First-principles data

formula & symmetry & method & permittivity at 633 nm (ε1) & permittivity at 633 nm (ε2) \\
\hline
Au5Pt4 & I4/mmm, tetragonal & r2SCAN & -11 & 19 \\
PTeY2 & R3m, rhombohedral & r2SCAN+rVV10 & 9.5 & 11 \\
Au14SnZn & P4/mmm, tetragonal & r2SCAN & -12 & 7.1 \\
La5P6Sr & C2/m, monoclinic & r2SCAN+rVV10 & 5.5 & 6.2 \\
Al2Pd2Y & P4/nmm, tetragonal & r2SCAN & -11 & 8.2 \\
Ba3Bi4O12 & Im-3m, cubic & r2SCAN & 1.9 & 1.3 \\
Fe3MnZr2 & P63/mmc, hexagonal & r2SCAN & 1.1 & 29 \\
B2 CdPr & - & r2SCAN & -2.6 & 18 \\
Ir4Rh5Ta4 & I4/m, tetragonal & r2SCAN & 7.4 & 31 \\
CuFeGa2Pt4 & P4/mmm, tetragonal & r2SCAN & -2.4 & 17 \\
Ta2GaC & R-3m & r2SCAN & 2.3 & 17 \\
Bi2CsTl5 & Immm, orthorhombic & r2SCAN+rVV10 & 3.7 & 21 \\
ScTiFe2 & P4/mmm & r2SCAN & 0.45 & 18 \\
Ga2LaNiPd & P4/nmm, tetragonal & r2SCAN & -6.3 & 16 \\
LaNiCuAl & R3m & r2SCAN & -6.1 & 15 \\
GaLaPd2 & Pnma, orthorhombic & r2SCAN & -0.52 & 19 \\